{"compound": "CrCoAs₂", "space_group": "Pmn2₁", "method": "DFT (r2SCAN)", "elastic constant C11 [GPa]": 161, "elastic constant C12 [GPa]": 76.6, "elastic constant C13 [GPa]": 34.8, "elastic constant C22 [GPa]": 205, "elastic constant C23 [GPa]": 81.6, "elastic constant C33 [GPa]": 152}
{"compound": "Ba₆Ge₂NF", "space_group": "P2₁/c", "method": "r2SCAN+rVV10", "elastic constant C46 [GPa]": 0.3}
{"compound": "MgGaTe₃", "space_group": "P2₁/m", "method": "r2SCAN+rVV10", "elastic constant C11 [GPa]": 60.7, "elastic constant C12 [GPa]": 33.6, "elastic constant C13 [GPa]": 8.5, "elastic constant C22 [GPa]": 56.9, "elastic constant C23 [GPa]": 8.1, "elastic constant C33 [GPa]": 48.4}
{"compound": "ordered Mg₀.₅Zn₀.₅Te", "space_group": "Cm", "method": "r2SCAN+rVV10", "elastic constant C11 [GPa]": 71.9, "elastic constant C12 [GPa]": 27.9, "elastic constant C13 [GPa]": 34.1, "elastic constant C22 [GPa]": 68.7, "elastic constant C23 [GPa]": 33.4, "elastic constant C33 [GPa]": 67.4}
{"compound": "RhNbO₄", "space_group": "P2/c", "method": "DFT (r2SCAN)", "elastic constant C44 [GPa]": 92.1, "elastic constant C55 [GPa]": 90.7, "elastic constant C66 [GPa]": 91.1, "elastic constant C15 [GPa]": -17.0, "elastic constant C25 [GPa]": -1.7, "elastic constant C35 [GPa]": -64.7}
{"compound": "TaV₆W₅", "space_group": "Immm", "method": "DFT (r2SCAN)", "elastic constant C44 [GPa]": 36.3, "elastic constant C55 [GPa]": 84.5, "elastic constant C66 [GPa]": 39.6}
{"compound": "Ba₂YO₃F", "space_group": "P4/nmm", "method": "DFT (r2SCAN)", "elastic constant C11 [GPa]": 135, "elastic constant C12 [GPa]": 52.6, "elastic constant C13 [GPa]": 57.0, "elastic constant C33 [GPa]": 147, "elastic constant C44 [GPa]": 28.8, "elastic constant C66 [GPa]": 45.7}
{"compound": "BaMg₃Zn", "space_group": "P2₁/m", "method": "DFT (r2SCAN)", "remark": "elastically unstable", "elastic constant C11 [GPa]": 42.3, "elastic constant C12 [GPa]": 15.7, "elastic constant C13 [GPa]": 17.8, "elastic constant C22 [GPa]": 43.8, "elastic constant C23 [GPa]": 27.5, "elastic constant C33 [GPa]": 47.9}
{"compound": "SrPd₅Te₂", "space_group": "Immm", "method": "DFT (r2SCAN)", "elastic constant C44 [GPa]": 6.2, "elastic constant C55 [GPa]": 17.7, "elastic constant C66 [GPa]": 11.7}
{"compound": "CaFe2O4-type BaEr₂O₄", "method": "DFT (r2SCAN)", "elastic constant C44 [GPa]": 67.3, "elastic constant C55 [GPa]": 66.5, "elastic constant C66 [GPa]": 61.5}
{"compound": "La₃Ni₄Sn₂", "space_group": "C2/m", "method": "DFT (r2SCAN)", "elastic constant C46 [GPa]": -0.4}
{"compound": "AgGaTeSe", "space_group": "I2₁2₁2₁", "method": "r2SCAN+rVV10 and r2SCAN", "elastic constant C44 [GPa]": 19.6, "elastic constant C55 [GPa]": 17.2, "elastic constant C66 [GPa]": 24.8}
{"compound": "C₂H₁₀Br₂N₄OS₂", "space_group": "P2/c", "method": "r2SCAN+rVV10", "elastic constant C11 [GPa]": 44.7, "elastic constant C12 [GPa]": 12.4, "elastic constant C13 [GPa]": 11.6, "elastic constant C22 [GPa]": 14.7, "elastic constant C23 [GPa]": 12.3, "elastic constant C33 [GPa]": 17.8}
{"compound": "Sr3Mg2As4", "space_group": "C2/m", "method": "r2SCAN+rVV10", "elastic constant C44 [GPa]": 34.4, "elastic constant C55 [GPa]": 32.2, "elastic constant C66 [GPa]": 28.0, "elastic constant C15 [GPa]": 1.7, "elastic constant C25 [GPa]": -4.8, "elastic constant C35 [GPa]": 9.2}
{"compound": "Mg3Mn5O4(BO3)4", "space_group": "P1", "method": "r2SCAN+U", "elastic constant C44 [GPa]": 87.7, "elastic constant C55 [GPa]": 43.7, "elastic constant C66 [GPa]": 45.3, "elastic constant C14 [GPa]": 1.3, "elastic constant C15 [GPa]": -12.3, "elastic constant C16 [GPa]": 0.0}
{"compound": "Zn2As2O7", "space_group": "C2/m", "method": "DFT (r2SCAN)", "elastic constant C44 [GPa]": 60.7, "elastic constant C55 [GPa]": 46.0, "elastic constant C66 [GPa]": 10.9, "elastic constant C15 [GPa]": 35.6, "elastic constant C25 [GPa]": 11.8, "elastic constant C35 [GPa]": 11.9}